Simulation summary

| Crystal | Space group | Case | Functional | Remark | Result | lab value |
|---|---|---|---|---|---|---|
| C₁₂H₁₀CuIN₄ | P1̄ | - | r2SCAN+rVV10 shifted to the HSE06 gap | - | direct absorption onset at α = 1 μm⁻¹ 3.43 eV; calculated absorption onset energy minus bandgap 0.09 eV; direct absorption onset at α = 10 μm⁻¹ 4.22 eV; α_direct at λ = 589 nm 0.00 per μm; ideal solar conversion efficiency of a 0.5 micron thick PV cell without phonon-assisted absorption 1.6 % | - |
| Ag₂CdSiTe₄ | I4̄2m | hole carriers | r2SCAN+SOC | The undoped crystal's own electrons and holes change the coefficient by 10 μV/K or more up to 10¹⁸ per cm³ at 600 K and up to 10¹⁹ at 900 K, and the second set's often at heavier doping and lower temperature too. Those values, of which some even have their sign reversed, hang on the gap, and on giving electrons and holes the same relaxation time. r2SCAN usually makes a gap too narrow. HSE06 gives these bands a gap of 0.90 eV | thermopower S with 1e+18 carriers/cm³ at 900 K -33 μV/K; thermopower S with 1e+19 carriers/cm³ at 900 K 408 μV/K; thermopower S with 1e+20 carriers/cm³ at 900 K 264 μV/K; thermopower S with 1e+21 carriers/cm³ at 900 K 122 μV/K | - |
| Heusler Pd₂MnSn | - | - | r2SCAN+D3 | - | Mn spin moment 4.18 μ_B | ordered moment = 4.2 μB (for Mn) |
| Au5Al | P4/mmm | +1.6% biaxial strain in the (001) plane | GGA-PBEsol | - | average DOS within approximately ±0.2 eV of the Fermi level 0.297 states/eV per atom; average in-plane stress (tensile positive) 2.163 GPa | - |